| compound | symmetry | method | result |
|---|---|---|---|
| monoclinic ScInBr4 | C2/m, No. 12 | r2SCAN+rVV10 | mean Bader basin volume V_Bader of Sc 10.5 Å3; mean Bader basin volume V_Bader of In 31.1 Å3; mean Bader basin volume V_Bader of Br 36.2 Å3 |
| antiperovskite Co3PdN | - | DFT-r2SCAN | mean Bader basin volume V_Bader of Co 9.9 Å3; mean Bader basin volume V_Bader of Pd 16.7 Å3; mean Bader basin volume V_Bader of N 8.2 Å3 |
| Sc2Pd2In | Immm | DFT-r2SCAN | mean Bader basin volume V_Bader of Sc 11.9 Å3; mean Bader basin volume V_Bader of Pd 24.5 Å3; mean Bader basin volume V_Bader of In 23.8 Å3 |
| cubic Tl4CaCd3F12 | Im-3m, No. 229 | DFT-r2SCAN | mean Bader basin volume V_Bader of Tl 28.8 Å3; mean Bader basin volume V_Bader of Ca 11.0 Å3; mean Bader basin volume V_Bader of Cd 13.5 Å3; mean Bader basin volume V_Bader of F 14.8 Å3 |
| Ni3Pd2Ga8 | Cmmm | DFT-r2SCAN | mean Bader basin volume V_Bader of Ni 13.1 Å3; mean Bader basin volume V_Bader of Pd 19.7 Å3; mean Bader basin volume V_Bader of Ga 14.5 Å3 |
| Ti4MnIn3 | P4/mmm | DFT-r2SCAN | mean Bader basin volume V_Bader of Ti 12.8 Å3; mean Bader basin volume V_Bader of Mn 17.4 Å3; mean Bader basin volume V_Bader of In 24.1 Å3 |
| tetragonal indium bismuthide | P4/nmm, No. 129 | r2SCAN+rVV10 | mean Bader basin volume V_Bader of In 26.1 Å3; mean Bader basin volume V_Bader of Bi 34.9 Å3 |
| tetragonal Sr4Nb3O10 | I4/mmm, No. 139 | DFT-r2SCAN | mean Bader basin volume V_Bader of Sr 16.8 Å3; mean Bader basin volume V_Bader of Nb 9.7 Å3; mean Bader basin volume V_Bader of O 13.8 Å3 |
| orthorhombic PdAgAu6 | Amm2, No. 38 | DFT-r2SCAN | mean Bader basin volume V_Bader of Pd 15.5 Å3; mean Bader basin volume V_Bader of Ag 14.9 Å3; mean Bader basin volume V_Bader of Au 17.8 Å3 |
| orthorhombic SrY2Se3 | Immm, No. 71 | r2SCAN+rVV10 | mean Bader basin volume V_Bader of Sr 18.1 Å3; mean Bader basin volume V_Bader of Y 16.6 Å3; mean Bader basin volume V_Bader of Se 33.7 Å3 |
| monoclinic KEuP4O12 | P2_1, No. 4 | DFT-r2SCAN | mean Bader basin volume V_Bader of K 19.9 Å3; mean Bader basin volume V_Bader of Eu 14.7 Å3; mean Bader basin volume V_Bader of P 2.9 Å3; mean Bader basin volume V_Bader of O 16.3 Å3 |
| perovskite potassium cobalt fluoride | - | r2SCAN+U | mean Bader basin volume V_Bader of K 17.8 Å3; mean Bader basin volume V_Bader of Co 8.9 Å3; mean Bader basin volume V_Bader of F 13.5 Å3 |